According to r²SCAN, Ba$_2$Pd$_2$Pb (Fdd2) has a net moment per formula unit of 0.00 μB.
According to r²SCAN, Sr$_4$AlSi$_7$ (R3) has a total magnetic moment of 0.00 μB per formula unit.
At the PBE level, LaReSi (P4/nmm) shows a total magnetic moment of 0.00 μB per formula unit.
According to r²SCAN, LaZnO$_2$ (P4mm) has a net magnetic moment per formula unit of 0.00 μB.
At the r²SCAN level, Ca3NiTcO6 (R-3c) (remark: the magnetic order is undecided) shows a net moment per formula unit of 1.00 μB.
At the PBE level, KSbCl$_6$ (R$\bar{3}$) shows a magnetic moment of 0.00 μB/formula unit.
At the r²SCAN level, Pd2CuB (Cmcm) shows a net moment of 0.00 μB per formula unit.
At the WC level, Ru$_6$GeSn (R$\bar{3}$m) (remark: another spin order may be lower) shows a net magnetic moment per formula unit of 2.46 μB.
According to HSE06, wolframite nickel tungstate has a magnetic moment per formula unit of 0.00 μB.
According to r²SCAN, CuNi$_2$Te$_4$ (Fd$\bar{3}$m) has a magnetic moment of 0.00 μB/formula unit.
According to r2SCAN+rVV10, CsAgCdSe$_2$ (P2$_1$/c) has a total magnetic moment per formula unit of 0.00 μB.
At the r²SCAN level, Ta2Nb3C4 (C2/m) shows a magnetic moment of 0.00 μB/formula unit.
At the r²SCAN level, KH$_2$PO$_3$S (Cm) shows a net moment of 0.00 μB per formula unit.
According to r2SCAN+rVV10, NaLiAg$_2$Te$_2$ (Pmn2$_1$) has a net moment of 0.00 μB per formula unit.
At the r2SCAN+rVV10 level, K$_2$LaNpTe$_4$ (P2/m) shows a total magnetic moment per formula unit of 4.0 μB.
At the HSE06 level, Si3B2C6 (R-3c) shows a total spin moment per formula unit of 0.00 μB.
At the r2SCAN+U level, Li$_2$MgF$_4$ (Cmmm) shows a net magnetic moment of 0.00 μB per formula unit.
At the r2SCAN+U level, Sr$_3$Fe$_2$RuO$_9$ (P$\bar{3}$m1) shows a total magnetic moment per formula unit of 6.0 μB.
At the r²SCAN level, Zr$_3$Ta$_8$C$_7$ (P$\bar{3}$m1) shows a magnetic moment of 0.00 μB/formula unit.
According to r²SCAN, HfTa3Si2 (Cmmm) has a net magnetic moment of 0.00 μB/formula unit.
At the r²SCAN level, Cu$_3$ScAl$_2$O$_6$ (P6$_3$/mcm) shows a magnetic moment of 0.00 μB/formula unit.
At the HSE06 level, half-Heusler TaIrSn shows a total spin moment per formula unit of 0.00 μB.
At the r²SCAN level, Ca$_3$Pd$_2$ (R$\bar{3}$) shows a net moment of 0.00 μB per formula unit.
At the r2SCANh level, RhSbO$_4$ (I4$_1$md) shows a net magnetic moment per formula unit of 0.00 μB.